{"compound": "CsMg4PAs2", "space_group": "P4/mmm", "system": "at 4.5 GPa", "method": "LDA", "lowest optical phonon at the zone centre (negative if imaginary) [cm⁻¹]": 72.96}
{"compound": "ordered In0.2Al0.8P0.6Sb0.4", "space_group": "R3m", "method": "PET-OMAD-S (machine-learned potential)", "lowest optical phonon at the zone centre (negative if imaginary) [cm⁻¹]": 34.95, "mean lattice thermal conductivity at 300 K [W/(m K)]": 15.49, "lattice thermal conductivity across the c axis at 300 K [W/(m K)]": 19.33, "mean lattice thermal conductivity at 300 K with a single isotope of each element [W/(m K)]": 15.60}
{"compound": "rock-salt zinc selenide", "system": "+3% isotropic strain within the (001) plane", "method": "PET-OMat-S (machine-learned potential)", "lowest optical phonon at the zone centre (negative if imaginary) [cm⁻¹]": -90.00}
{"compound": "Rb4Li2BiSb", "space_group": "Amm2", "system": "+1.5% uniaxial strain along [001]", "method": "r²SCAN", "lowest optical phonon at the zone centre (negative if imaginary) [cm⁻¹]": 42.81}
{"compound": "RhInBr6", "space_group": "C2", "method": "rVV10", "lowest optical phonon at the zone centre (negative if imaginary) [cm⁻¹]": 53.75}
{"compound": "ordered Sr0.75Ca0.25O", "space_group": "Cmmm", "method": "PBEsol", "lowest optical phonon at the zone centre (negative if imaginary) [cm⁻¹]": 107.9, "mean electronic relative permittivity": 3.879, "mean lattice thermal conductivity at 300 K [W/(m K)]": 6.228, "mean lattice thermal conductivity at 300 K with a single isotope of each element [W/(m K)]": 6.242, "long-wavelength refractive index (mean over directions)": 1.970}
{"compound": "NaSr2Nb3O10", "space_group": "P4/mmm", "method": "PBEsol", "lowest optical phonon at the zone centre (negative if imaginary) [cm⁻¹]": -114.0, "mean electronic relative permittivity": 4.512, "long-wavelength refractive index (mean over directions)": 2.124, "birefringence (extraordinary less ordinary index)": -0.229}
{"compound": "Sc2HfTe4", "space_group": "Cmmm", "method": "r²SCAN", "lowest optical phonon at the zone centre (negative if imaginary) [cm⁻¹]": 38.53}